P4/mmm NbIr(101) on Pnma GdScO3(110); r2SCAN+rVV10 (remark: this method failed a lab check: work of separation); separation work: 2.46 J/m^2
Ag2InSnSb2 (space group R3m); GGA-PBEsol (remark: without LO-TO splitting); highest phonon wavenumber at q = 0 (without LO–TO splitting): 135 1/cm
CHBNF$_3$ (space group No. 62); GW (G0W0@r2SCAN); computed bandgap: 12.80 eV
Sr$_8$Rh$_5$ intermetallic (space group No. 221); r²SCAN; unscreened Drude ħω_p: 3.47 eV; energy of the lowest plasmon mode: 9.22 eV; Q$_{LSP}$ (−ε′/ε″) at 633 nm: 0.45; opaque-surface solar absorptance α$_{sol}$: 48 %; luminous transmittance of a 10 nm thick film: 42 %; mean imaginary dielectric constant ε₂ due to interband transitions at wavelengths of 800 to 2500 nm: 18
vanadium tungsten oxide (V$_2$W$_2$O$_{11}$) (space group No. 12); r2SCAN+U+rVV10; crystallographic density D$_x$: 5.49 g/cm³; energy relative to competing phases: 26 meV/atom
Ta$_2$CuPdAl$_2$ intermetallic (space group No. 12); GGA-PBEsol; lowest zone-center optical phonon frequency (negative if imaginary): 87.73 1/cm
gamma-CuTi (space group No. 129), (001)-oriented surface, outermost layer Cu, subsurface Ti; r²SCAN; azimuthally averaged tensile surface stress: 3.4 N/m
monoclinic Cr2 Na2 S6 U1 (space group C2/m); r²SCAN; hole effective density of states (Nv) at 300 K: 1.6e+20 per cm³; ΔE to next VB (same spin): 0.06 eV; E$_{VBM}$ − E$_{VBM}$(opposite spin): 1.37 eV
Ba$_2$SiSe$_2$S$_2$ (space group No. 11); r2SCAN+rVV10 (remark: without LO-TO splitting); highest phonon wavenumber at q = 0 (without LO–TO splitting): 521 1/cm
hexagonal CuSe7SiTb3 (space group P6_3), F-for-Se substitution, site 6c at 0.1 0.58 0.74; HSE (remark: 4f levels left out); E(-/+) - E$_{VBM}$: 1.81 eV; E$_{CBM}$ - E(-/+): 0.54 eV
ordered LiCaBr$_{2.5}$Cl$_{0.5}$ (space group No. 1); r²SCAN; crystallographic density D$_x$: 3.215 g/cm³; mean NN distance: 2.640 Å; a-axis length: 6.979 Å; b-axis length: 7.019 Å; c: 7.517 Å; average nearest-neighbor distance around Cl (CN = 4): 2.743 Å
Li4FeZrO6 (space group C2); r2SCAN+U; net magnetization: 0.00 Bohr magnetons per atom
lanthanum platinum indium germanide (La$_2$Pt$_3$InGe$_4$) (space group No. 115); r²SCAN; transverse contraction ratio: 0.35; crystallographic density D$_x$: 10.4 g/cm³; bulk modulus under hydrostatic loading: 117 GPa
LaTaON2 (space group Fmmm), neutral La vacancy, La-rich; r²SCAN (remark: Another defect let the crystal relax to a form that is 4 meV per atom lower, so the crystal is unstable at 0 K); E$_f$: 8.12 eV
Ta2Nb (space group I4/mmm); r²SCAN; shear modulus: 55.2 GPa; Young's modulus of elasticity: 151 GPa; transverse contraction ratio: 0.37; crystallographic density D$_x$: 14 g/cm³; bulk modulus under hydrostatic loading: 193 GPa; universal anisotropy index A^U: 0.01
Ir$_2$Cu$_2$Ag intermetallic (space group No. 12); GGA-PBEsol (remark: doubtful: it relaxed to a cell whose proportions differ from the given one's by over 8%); N(E) within ~0.2 eV of E$_F$: 0.652 states/eV per atom; G$_{VRH}$: 95.37 GPa; Young's modulus (Voigt–Reuss–Hill average): 249.7 GPa; second-order elastic constant C$_{11}$: 421.1 GPa; second-order elastic constant C$_{12}$: 154.8 GPa; second-order elastic constant C$_{13}$: 123.0 GPa